| Formula | Space group | Method | Result |
|---|---|---|---|
| orthorhombic K2PdSe2 | Cmc21 | DFT (PBEsol) | unit cell volume (20 atoms) 546.6 Å³; volume per atom 27.33 Å³ |
| orthorhombic Ba3Ag(PF6)8 | Fmm2 | r2SCAN meta-GGA | unit cell volume 3554 Å³; number of atoms in the cell 240 |
| hexagonal Hf2Re3Mn | P63/mmc | r2SCAN meta-GGA | unit cell volume (Z = 2) 200.6 Å³ |
| auricupride (AuCu3) | - | PW91 | unit cell volume 54.09 Å³; number of atoms in the cell 4 |